Calculations on the (110) surface of Ho3CoO6 in Cmc21 with band alignment (HSE06, as a correction to r2SCAN+rVV10) (remark: 4f levels left out) yield a minimum band offset relative to silicon (HSE06) of 0.56 eV, a HSE06 hole injection barrier from silicon at the most stable surface of 0.56 eV and a CBO vs Si (HSE06, most stable facet) of 1.58 eV.
Calculations on the (111) surface plane of triclinic Ba8Sr7MoO4(O2)14 in P1 with r2SCAN meta-GGA (remark: may be polar) yield a specific surface energy of 0.6 J/m^2.
Calculations on a sheet of BiSb3Te6 in Pm (2 layers) with PET-OMat-S+D3(BJ) (machine-learned potential) yield a cleavage energy of 0.4 J/m^2.
Calculations on Ba2NiRhIn6 in R-3m with r2SCAN meta-GGA yield a plasma frequency of 2.39 eV, an RMS Fermi velocity of 5.01 ×10⁵ m/s, an electrical resistivity times electron MFP of 45.3 ×10⁻¹⁶ Ω m², an ωp,min of 2.29 eV, a largest principal plasma frequency of 2.57 eV and a figure of merit ρλ along the optimal transport axis of 41.1 ×10⁻¹⁶ Ω m².
With r2SCAN+rVV10 with HSE06 band edges, we obtain for Sn on In's site in BiInSe3 in R3m a (1+/0) charge transition level above the VBM of 0.77 eV, a donor ionization energy (1+/0) of 0.45 eV, an acceptor ionization energy (0/1−) of 0.81 eV and a (0/1−) charge transition level below the CBM of 0.41 eV.
Calculations on tetragonal ordered Ta0.1Nb0.9 in P4/mmm with r2SCAN meta-GGA yield a N(EF) of 1.38 per eV per atom.
With r2SCAN meta-GGA, we obtain for tetragonal Zr5Ru4Zn in P4/mmm an ε2 at 0.5 eV excluding the intraband (Drude) term of 62, an ε2 at 0.75 eV excluding the intraband (Drude) term of 48, an ε2 at 1 eV excluding the intraband (Drude) term of 36, an ε2 at 1.25 eV excluding the intraband (Drude) term of 29, an ε2 at 1.5 eV excluding the intraband (Drude) term of 31 and an ε2 at 2 eV excluding the intraband (Drude) term of 24.
Calculations on tetragonal Zn2SnGeAs4 in I-4 with r2SCAN meta-GGA yield a r2SCAN-BTE phonon thermal conductivity at 300 K, maximised over all directions of 16.24 W/mK and an increase in κL from natural abundance to isotopically pure at 300 K in r2SCAN of 2.5 %.